TaGe2 in I4/mmm; GGA-PBEsol; unit cell volume (6 atoms): 95.32 Å³
NiAs-type AlAs in P6_3/mmc; BLYP; unit cell volume (Z = 2): 80.33 Å³
intermetallic BaAlBi2 in Cmcm; r2SCAN+rVV10; unit cell volume (16 atoms): 536.2 Å³
KO4Cl in I-42m; LDA; unit cell volume: 184.1 Å³; number of formula units Z: 2; volume per atom: 15.34 Å³
Sr2AgO2I in R-3m; SevenNet-l3i5+D3(BJ) (machine-learned potential); unit cell volume (hexagonal axes): 443.0 Å³; number of atoms in the cell: 18
Zn6STe5 in P3m1; PET-OMat-S (machine-learned potential); unit cell volume (Z = 1): 335.9 Å³
copper cadmium titanium oxide (Cu3CdTi4O12) in Im-3; GGA-PBE; unit cell volume (Z = 2): 414.0 Å³
InGaAsSb in Pmm2; LAK; unit cell volume: 121.5 Å³; number of formula units Z: 1
Zr3TiO8 in I-42m; LDA; unit cell volume: 252.6 Å³; number of formula units Z: 2
lutetium indium sulfide (Lu3InS) in Pm-3m; PET-MAD-S 1.6 (machine-learned potential); unit cell volume (Z = 1): 124.7 Å³
Ir3BSb in P1; r2SCAN+rVV10; unit cell volume (80 atoms): 1237 Å³; volume per atom: 15.46 Å³
chromium technetium manganese hydride (Cr4TcMn5H10) in P4/mmm; r²SCAN; unit cell volume (20 atoms): 145.2 Å³; volume per atom: 7.260 Å³
delta-ZrH2 in Fm-3m; GGA-PBEsol; unit cell volume: 108.1 Å³; number of atoms in the cell: 12
magnesium zinc oxide (MgZnO2) in Cm; LDA; unit cell volume (24 atoms): 279.3 Å³
titanium oxide (TiO2) in R3m; vdW-DF-cx; unit cell volume (hexagonal axes, 9 atoms): 101.0 Å³; volume per atom: 11.22 Å³
strontium lanthanum fluoride (Sr2LaF7) in R3m; r²SCAN; unit cell volume (hexagonal axes, Z = 6): 909.6 Å³